DFT results

Ca5Si3(10-12) (P6_3/mcm, #193) / r²SCAN / surface energy 0.56 J/m2
Ga2Pt2YLa(0001) (P-3m1, #164), outermost layer half a layer of La, subsurface PtGa / r²SCAN / surface energy 1.19 J/m2
Mo3Rb2O10(110) (C2/c, #15) / r²SCAN / surface energy 0.17 J/m2
delafossite InCuO2(01-12) (R-3m, #166) / r2SCAN+rVV10 / surface energy 0.97 J/m2
Ag3CaSr(010) (Cmcm, #63), thickness t = 13.9 Å / PET-MAD-S 1.6 (machine-learned potential) / surface energy 0.56 J/m2
ZnInSbTe (R3m), (10-14) surface / r2SCAN+rVV10 / surface energy 0.59 J/m2
AlIn2N3(100) (I-4m2, #119), thickness t = 10.1 Å / PET-MAD-S 1.6 (machine-learned potential) / surface energy 1.70 J/m2
BaTeSe2(001) (C2/c, #15), thickness t = 10.8 Å / GGA-PBEsol / surface energy 0.28 J/m2
wurtzite GaP (P63mc), (21-30) surface / r²SCAN / surface energy 0.81 J/m2; vs experiment: GaP (zinc-blende, F-43m): surface energy = 1.9 J/m² ((110) face)
cubic AgCs2SbCl6(110), outermost layer half a layer of Cl, subsurface Cs2AgSbCl2 / r2SCAN+rVV10 / surface energy 0.30 J/m2
AlSi3C3N (P3m1), (10-10) surface / r²SCAN (remark: may be polar) / surface energy 3.03 J/m2
Sn3PtO8(001) (Pmn2_1, #31) / r2SCAN+rVV10 (remark: may be polar) / surface energy 1.83 J/m2